DFT results

Within r2SCAN, CrMnGaN [P3̄m1, no. 164] is found to have a plasma frequency of 2.01 eV, an RMS Fermi velocity of 2.04 ×10⁵ m/s, a ρ·λ of 27.3 ×10⁻¹⁶ Ω m², a ħω_p,min of 1.72 eV, a highest plasma frequency ω_p in any direction of 2.14 eV and a figure of merit ρλ along the optimal transport axis of 24.4 ×10⁻¹⁶ Ω m².

amorphous germanium-antimony-tellurium (34 at.% Ge, 31 at.% Sb and 35 at.% Te) was studied in r²SCAN+rVV10 (remark: a learned potential made the glass; this method failed its lab check; its conductivities tend to be low), where its Allen–Feldman thermal conductivity κ_AF at T = 100 K equals 0.148 W m⁻¹ K⁻¹, its Allen–Feldman thermal conductivity κ_AF at T = 150 K equals 0.154 W m⁻¹ K⁻¹, its Allen–Feldman thermal conductivity κ_AF at T = 200 K equals 0.157 W m⁻¹ K⁻¹, its Allen–Feldman thermal conductivity κ_AF at T = 250 K equals 0.158 W m⁻¹ K⁻¹, its Allen–Feldman thermal conductivity κ_AF at T = 400 K equals 0.159 W m⁻¹ K⁻¹ and its Allen–Feldman thermal conductivity κ_AF at T = 500 K equals 0.160 W m⁻¹ K⁻¹.

Within r2SCAN, Rb₄AgZn₃F₁₂ [Im3̄m, no. 229] is found to have an Ag 4d contribution to N(E_F) in states per eV per Ag atom of 2.52, a Zn 3d contribution to N(E_F) in states per eV per Zn atom of 0.10 and a F 2p contribution to N(E_F) in states per eV per F atom of 0.15.

Within r2SCAN, Mg2Zn3 [R-3m] is found to have a modulus of elasticity in shear of 34 GPa and a modulus of elasticity in tension of 88 GPa.

Within r²SCAN+U, ScWO₄ [Cmmm, no. 65] (600 K) is found to have an upper cut-off frequency enclosing 50% of the integrated spectral thermal conductivity κ(ω) of 96 1/cm and an upper cut-off frequency enclosing 90% of the integrated spectral thermal conductivity κ(ω) of 280 1/cm.

Y₆AuTe₃Se₂ [C2/m, no. 12] was studied in r²SCAN+rVV10, where its modulus of elasticity in shear equals 39.7 GPa, its modulus of elasticity in tension equals 99.3 GPa, its lateral contraction ratio ν equals 0.25, its calculated density equals 6.53 g/cm^3, its hydrostatic bulk modulus equals 66.0 GPa and its A^U equals 1.1.

Within r²SCAN+rVV10, lanthanum monotelluride (100)/Nb₂Se₃(101̄) is found to have a work of separation per unit area of 1.10 J/m^2, a smallest cross-interface atomic separation of 2.87 Å and a ΔΦ (LaTe relative to Nb₂Se₃) of -1.98 eV.

Mg₄Au₅Ge [P4/mmm, no. 123] was studied in r2SCAN, where its DOS at the Fermi level equals 0.26 per eV per atom.

SrLa₅Se₈ [I4̄, no. 82] was studied in r²SCAN+rVV10, where its nearest-neighbour bond length d(La–Se) equals 3.04 Å and its nearest-neighbour bond length d(Sr–Se) equals 3.08 Å.

Within r2SCAN, Hf₃ZrO₈ [P1̄, no. 2] is found to have a high-frequency dielectric constant of 4.62, a lowest zone-center optical phonon frequency of 88 1/cm and a frequency of the highest optical mode at the Γ point (LO–TO splitting included) of 804 1/cm.

BaMnV2O8 [C2/m] was studied in r²SCAN+U, where its mean Mn spin magnetic moment including the spin polarization it induces equals 3 μB.

Zr₁₅Ni₁₆Sn₁₆Sb [I4̄3m, no. 217] was studied in r2SCAN, where its calculated density equals 7.82 g/cm^3, its ΔE vs. competing phases equals 31 meV per atom, its energy of cohesion equals 5.16 eV per atom and its total density of states (TDOS) at E_F equals 0.12 per eV per atom.

V₃Mn₃C [Fd3̄m, no. 227] (double counting: fixed, bands: r2scan, kelvin: 600) was studied in r²SCAN+DMFT at 600 K with a fixed double counting, paramagnetic, where its band gap of the paramagnetic state from DMFT equals 0.0 eV, its largest long-lived local moment of the paramagnet along a single axis from dynamical mean-field theory equals 0.75 μB and its highest DMFT-calculated instantaneous local moment along the quantization axis equals 2.18 μB.

Within vdW-DF3-opt1, the (101) surface of KRh2P2 [I4/mmm] (7.4 Å film) is found to have a WF of 4.59 eV.

The (001) surface of TaCo2B4 [Immm] (6.2 Å film) was studied in r²SCAN+rVV10, where its WF equals 5.09 eV.

LuPd(110)/yttrium phosphate (110) was studied in r²SCAN+rVV10 (remark: this method failed a lab check: work of separation), where its work of separation per unit area equals 1.09 J/m^2.

Na₂SeI₄ [I4/mmm, no. 139] was studied in PBEsol, where its softest optical mode frequency at q = 0 (negative if unstable) equals -42.25 1/cm, its average high-frequency dielectric constant equals 5.530 and its orientationally averaged refractive index in the long-wavelength limit equals 2.352.

Cu₂HgSnTe₄ [Pna2₁, no. 33] was studied in a learned potential, on a structure that the potential relaxed and DFT didn't, where its volume of the MLFF-optimized structure without DFT optimization equals 29.43 Å³ per atom, its energy of formation ΔE_f from a machine-learned interatomic potential at the geometry optimized with that potential rather than DFT equals -0.171 eV per atom and its MLIP energy above competing phases (MLIP-relaxed structure, no DFT relaxation) equals 37 meV per atom.

Within LDA, Y₉Al₃SO₂ [P3̄m1, no. 164] is found to have an average DOS within approximately ±0.4 eV of the Fermi level of 0.613 states/eV per atom.

Ga₃Al₂NSb₄ [R3m, no. 160] was studied in PBEsol, where its average DOS within approximately ±0.2 eV of the Fermi level equals 0.142 states/eV per atom.

Within r²SCAN+rVV10, CoCrSe₂ [Pmm2, no. 25] is found to have a V_zz at the Co nucleus of 1.49 ×10²¹ V/m², an electric field gradient asymmetry η at the cobalt nucleus of 0.08, an unsigned quadrupole coupling constant (QCC) of Co of 15.1 MHz, a highest pure quadrupole resonance frequency of cobalt of 3.24 MHz, a V_zz at the Cr nucleus of 2.46 ×10²¹ V/m² and an electric field gradient asymmetry η at the chromium nucleus of 0.05.

Within r²SCAN+rVV10, Sb4As2Se3 [C2/m] is found to have a bulk modulus B of 33 GPa.

The (0001) surface of Sr₃Mg₂CdZn₃Sb₆ [P31m, no. 157] was studied in r2SCAN, where its γ_surf equals 0.42 J/m^2.

Pd₈Ga₂Sn [Immm, no. 71] was studied in r2SCAN, where its CIE 1976 lightness equals 84, its a* coordinate in CIELAB color space equals -2, its CIELAB b* equals 3 and its colour coordinate C* (CIELAB) equals 3.